{"compound": "tetragonal Na2SrF4", "space_group": "I41/amd", "method": "r²SCAN", "energy offset between the first and second valence bands [eV]": 0.00}
{"compound": "orthorhombic MoSi2", "space_group": "Cmcm", "method": "HSE06", "near-Fermi-level density of states (DOS, window half-width ≈ 0.2 eV) [states/eV per atom]": 0.276}
{"compound": "monoclinic C2H6Cd", "space_group": "P21/c", "system": "constrained to the C2H6Zn lattice", "method": "HSE06+D3(BJ)", "calculated electronic band gap [eV]": 4.64}
{"compound": "monoclinic ordered Ge0.8Sn0.1Si0.1", "space_group": "Cm", "method": "r²SCAN", "enthalpy of formation [eV/atom]": 0.03}